CsFeCrO4 [P63] was studied in DFT-PBE, where its unit cell volume (Z = 2) equals 263.2 Å³.
the lead magnesium sulfide Pb₂MgS₃ [#123] was studied in r²SCAN+rVV10, where its unit cell volume equals 286.2 Å³ and its number of atoms in the cell equals 12.
Within DFT-PBEsol, Hf₄CN [#65] is found to have a unit cell volume (Z = 2) of 186.2 Å³.
the hafnium zirconium chloride HfZrCl₈ [#3] was studied in PBE+D3(BJ), where its unit cell volume equals 274.1 Å³ and its number of atoms in the cell equals 10.